Simulation summary

V3Ag (Cmmm) | r²SCAN | hull distance: 147 meV per atom | E_coh per atom: 4.07 eV per atom | total DOS at the Fermi energy: 0.93 per eV per atom | unrenormalized Sommerfeld coefficient γ0: 8.80 mJ/(mol K²) | ρ: 7.53 g/cm3
CO2 (Pna21) | r²SCAN | lowest q = 0 optical phonon frequency ν_opt (minus sign if imaginary): 276.4 cm-1 | linear CTE α_avg (300 K): 4.574 10⁻⁶/K | average Grüneisen parameter at 300 K: 0.822 | heat capacity at 300 K under constant pressure: 33.45 J/(mol K) | absolute entropy at 298.15 K: 21.510 J/(mol K)
Cu4HfTe4 (I-42m) | r²SCAN+rVV10 | phonon entropy Sph(50 K): 55.8 J/(mol K) | phonon entropy Sph(100 K): 149.4 J/(mol K) | phonon entropy Sph(200 K): 283.5 J/(mol K) | phonon entropy Sph(298 K): 368.1 J/(mol K) | phonon entropy Sph(600 K): 522.0 J/(mol K) | phonon entropy Sph(1000 K): 636.3 J/(mol K)
Mo2Mn3Ni (P63/mmc) | r²SCAN | hull distance: 153 meV per atom | E_coh per atom: 4.21 eV per atom | total DOS at the Fermi energy: 0.71 per eV per atom | unrenormalized Sommerfeld coefficient γ0: 9.96 mJ/(mol K²) | ρ: 8.66 g/cm3